Simulation summary

## rock-salt VC (space group Fm-3m)
BEEF-vdW results
unit cell volume: 71.98 Å³
number of atoms in the cell: 8

## Al2Ti3O (space group P4_132, cubic)
DFT-r2SCAN results
unit cell volume: 326.4 Å³
number of atoms in the cell: 24
volume per atom: 13.60 Å³

## MoCo2Ni (space group I4/mmm)
DFT-r2SCAN results
unit cell volume (Z = 2): 96.24 Å³

## WMo2B6 (space group R-3m, rhombohedral)
DFT-PBEsol results
unit cell volume (hexagonal axes, 27 atoms): 234.1 Å³